Simulation summary

When CuY3GeSe7 (P6_3, no. 173) is calculated with DFT-r2SCAN, the u_rms,∥c(Se, 298 K) is 0.103 Å and the u_rms of Se perpendicular to c at 298 K is 0.093 Å.